Formula	Symmetry	Theory	Result
Sn7Cs8PoI8O48	P312	r2SCANh	bandgap calculated with spin–orbit coupling (SOC) 2.98 eV; mass per unit volume 4.84 g cm⁻³; energy relative to competing phases 55 meV atom⁻¹
HfAgYSe4 (110) surface	P4_122	r²SCAN	specific surface energy 0.47 J m-2